Simulation summary

PBE+D3(BJ) run on TlGaSSe (P3m1) finished: unit cell volume (8 atoms) = 208.3 Å³, volume per atom = 26.03 Å³
r2SCAN+rVV10 run on Gd2 O4 Sn1 (C2/c, monoclinic) finished: unit cell volume (56 atoms) = 895.4 Å³
PET-MAD-S 1.6 (machine-learned potential) run on rubidium dichloroiodate (R-3m, rhombohedral) finished: unit cell volume (hexagonal axes, Z = 3) = 405.0 Å³, volume per atom = 33.75 Å³
DFT-PBEsol run on Cu2ZnHfSe4 (I-42m) finished: unit-cell volume = 359.5 Å³, number of formula units Z = 2